Calculated properties

r2SCAN+rVV10 and r2SCAN run on BaCaAs2 in P-6m2 finished: k²_max (thickness-shear mode) = 0.2 %, thin-film piezo coefficient e31f (max.) = 0.09 C/m², maximum piezoelectric energy-harvesting figure of merit (FOM) = 0.09 GPa
r²SCAN run on Na3MoO3N in Pmn21 finished: k²_max (thickness-shear mode) = 26.0 %, thin-film piezo coefficient e31f (max.) = 0.84 C/m², maximum piezoelectric energy-harvesting figure of merit (FOM) = 11.6 GPa
r²SCAN run on orthorhombic La2Ti2O7 in Cmc21 finished: k²_max (thickness-shear mode) = 17.0 %, thin-film piezo coefficient e31f (max.) = 4.03 C/m², maximum piezoelectric energy-harvesting figure of merit (FOM) = 29.7 GPa
r2SCAN+rVV10 and r2SCAN run on SeS2 in P1 finished: k²_max (thickness-shear mode) = 1.7 %, thin-film piezo coefficient e31f (max.) = 0.08 C/m², maximum piezoelectric energy-harvesting figure of merit (FOM) = 0.2 GPa
r²SCAN run on Ta2RuPtSn2 in I-42d finished: k²_max (thickness-shear mode) = 3.5 %, thin-film piezo coefficient e31f (max.) = 0.99 C/m², maximum piezoelectric energy-harvesting figure of merit (FOM) = 3.9 GPa
r2SCAN+rVV10 and r2SCAN run on Ba4TiP4 in P-43n finished: k²_max (thickness-shear mode) = 0.6 %, thin-film piezo coefficient e31f (max.) = 0.17 C/m², maximum piezoelectric energy-harvesting figure of merit (FOM) = 0.18 GPa
r²SCAN run on δ1-LiZnPO4 finished: k²_max (thickness-shear mode) = 1.3 %, thin-film piezo coefficient e31f (max.) = 0.15 C/m², maximum piezoelectric energy-harvesting figure of merit (FOM) = 0.42 GPa
PBEsol+U run on MgMnTi(PO4)3 in Cc finished: k²_max (thickness-shear mode) = 0.6 %, thin-film piezo coefficient e31f (max.) = 0.22 C/m², maximum piezoelectric energy-harvesting figure of merit (FOM) = 0.5 GPa
r2SCAN+U and HSE06 run on MgFeTeO6 in P312 finished: k²_max (thickness-shear mode) = 2.2 %, thin-film piezo coefficient e31f (max.) = 0.68 C/m², maximum piezoelectric energy-harvesting figure of merit (FOM) = 3.5 GPa
r2SCAN+U and HSE06 run on Sr3YCr2O8 in P1 finished: k²_max (thickness-shear mode) = 1.3 %, thin-film piezo coefficient e31f (max.) = 0.46 C/m², maximum piezoelectric energy-harvesting figure of merit (FOM) = 1.3 GPa
r2SCAN+rVV10 and r2SCAN run on La5GaSe8 in I-4 finished: k²_max (thickness-shear mode) = 8.0 %, thin-film piezo coefficient e31f (max.) = 1.04 C/m², maximum piezoelectric energy-harvesting figure of merit (FOM) = 3.9 GPa
r2SCAN+rVV10 and r2SCAN run on TiGeTe4 in Cmc21 finished: k²_max (thickness-shear mode) = 3.0 %, thin-film piezo coefficient e31f (max.) = 0.24 C/m², maximum piezoelectric energy-harvesting figure of merit (FOM) = 0.46 GPa
r2SCAN+U and PBEsol+U run on Sr2YCu2MnO7 in Ima2 finished: k²_max (thickness-shear mode) = 0.4 %, thin-film piezo coefficient e31f (max.) = 0.41 C/m², maximum piezoelectric energy-harvesting figure of merit (FOM) = 0.97 GPa
r2SCAN and HSE06 run on La13Gd3O24 in C2 finished: k²_max (thickness-shear mode) = 0.0 %, thin-film piezo coefficient e31f (max.) = 0.04 C/m², maximum piezoelectric energy-harvesting figure of merit (FOM) = 0.01 GPa
r²SCAN run on CaZr(AsO4)2 in I-4m2 finished: k²_max (thickness-shear mode) = 3.1 %, thin-film piezo coefficient e31f (max.) = 0.59 C/m², maximum piezoelectric energy-harvesting figure of merit (FOM) = 3.4 GPa
r2SCAN+rVV10 and HSE06 run on C13H14Cl2CoN2 in Imm2 finished: k²_max (thickness-shear mode) = 2.8 %, thin-film piezo coefficient e31f (max.) = 0.07 C/m², maximum piezoelectric energy-harvesting figure of merit (FOM) = 0.13 GPa
r²SCAN run on LuY7O12 in I212121 finished: k²_max (thickness-shear mode) = 0.0 %, thin-film piezo coefficient e31f (max.) = 0.02 C/m², maximum piezoelectric energy-harvesting figure of merit (FOM) = 0 GPa
r2SCAN+U and HSE06 run on SrLaVO4 in I4mm finished: k²_max (thickness-shear mode) = 1.4 %, thin-film piezo coefficient e31f (max.) = 0.63 C/m², maximum piezoelectric energy-harvesting figure of merit (FOM) = 1.7 GPa
r²SCAN run on Al4CON2 in I-42m finished: k²_max (thickness-shear mode) = 0.9 %, thin-film piezo coefficient e31f (max.) = 0.35 C/m², maximum piezoelectric energy-harvesting figure of merit (FOM) = 1.5 GPa
r²SCAN run on Dion–Jacobson layered perovskite CsBiNb2O7 finished: k²_max (thickness-shear mode) = 20.4 %, thin-film piezo coefficient e31f (max.) = 1.15 C/m², maximum piezoelectric energy-harvesting figure of merit (FOM) = 3.9 GPa
r2SCAN+rVV10 and r2SCAN run on In4Se3S in P63mc finished: k²_max (thickness-shear mode) = 0.0 %, thin-film piezo coefficient e31f (max.) = 0.01 C/m², maximum piezoelectric energy-harvesting figure of merit (FOM) = 0 GPa
r²SCAN run on Sr2B5O9(OH)·H2O in P1 finished: k²_max (thickness-shear mode) = 2.4 %, thin-film piezo coefficient e31f (max.) = 0.32 C/m², maximum piezoelectric energy-harvesting figure of merit (FOM) = 1.6 GPa
r²SCAN run on Na3Ca3GaP4 in P63mc finished: k²_max (thickness-shear mode) = 2.7 %, thin-film piezo coefficient e31f (max.) = 0.45 C/m², maximum piezoelectric energy-harvesting figure of merit (FOM) = 1.4 GPa
r²SCAN run on GeSi3 in P-4m2 finished: k²_max (thickness-shear mode) = 0.0 %, thin-film piezo coefficient e31f (max.) = 0.02 C/m², maximum piezoelectric energy-harvesting figure of merit (FOM) = 0 GPa